First-principles data

Calculations on Ca3Ge4 (space group P63/m) with r²SCAN with HSE06 band edges yield a Fermi-level limit for hole doping measured upward from the top of the valence band of -0.25 eV and an n-type doping limit below the CBM of -0.25 eV.
With r²SCAN+rVV10 with HSE06 band edges, we obtain for La4Bi2S9 (space group Pnma) a Fermi-level limit for hole doping measured upward from the top of the valence band of 0.22 eV and an n-type doping limit below the CBM of -0.05 eV.
With r²SCAN with HSE06 band edges, we obtain for HfCa2O4 (space group Pbam) a Fermi-level limit for hole doping measured upward from the top of the valence band of 1.48 eV and an n-type doping limit below the CBM of 0.23 eV.
With r²SCAN+rVV10 with HSE06 band edges, we obtain for SiAsTe3 (space group R-3) a Fermi-level limit for hole doping measured upward from the top of the valence band of -0.17 eV.